Computed values

| formula | space group | case | theory | remark | result | experiment |
|---|---|---|---|---|---|---|
| C1 Ti1 W1 | I-4m2, #119 | - | PET-OMAD-S (machine-learned potential) | - | min. optical phonon freq. at Γ (imag. as negative) 115.3 1/cm | - |
| N3 Sr3 W1 | P6_3/m, #176 | - | DFT (PBEsol) | - | net magnetization 0.00 μB per atom | - |
| zinc-blende carborundum | - | - | HSE06@PBE | - | calculated smallest direct gap 5.769 eV | smallest direct gap = 6.0 eV (cubic, 300 K) |
| Bi1 Ca1 K1 | F-43m, #216 | - | HSEsol | - | volume per atom 39.9 Å³/atom | - |
| BN (boron nitride) | F-43m, #216 | +1.5% biaxial strain in the (001) plane | DFT (PBEsol) | - | energy relative to the unstrained structure 7.114 meV atom⁻¹; mean in-plane stress σ_∥ (positive = tensile) 12.65 GPa | - |
| GeC (germanium carbide) | R-3m, #166 | +2% uniaxial strain along [1-100] | r2SCAN+D3(BJ) | - | orientationally averaged effective hole mass (harmonic average) 0.289 mₑ | - |
| As2 Ge1 Ni1 O6 | R3, #146 | - | HSE06 hybrid DFT | - | calculated bandgap 4.33 eV | - |
| SnZnSe2 | P-4m2 | - | DFT (PBEsol) | without LO-TO splitting | top zone-centre optical mode 181 1/cm | - |
| LaPd3S4 | Pm-3n | - | r2SCAN meta-GGA | - | volume per atom 19.4 Å³/atom | - |
| ThNF (thorium nitride fluoride) | R-3m, #166 | - | r2SCAN meta-GGA | - | crystal density 9.34 g/cm^3; energy relative to competing phases -121 meV atom⁻¹; atomisation energy per atom 7.00 eV/atom | - |
| Ga1 In1 Li3 | R3m, #160 | (11-20) surface, 11.5 Å film | DFT (PBE) | doubtful | density of states within about 0.2 eV of the Fermi energy 0.300 states/eV per atom | - |
| YPtSb (yttrium platinum antimonide) | P6_3mc, #186 | element: Sb | PBEsol, harmonic | - | one-dimensional root mean square displacement of antimony atoms at 298 K (PBEsol) 0.074 angstrom | - |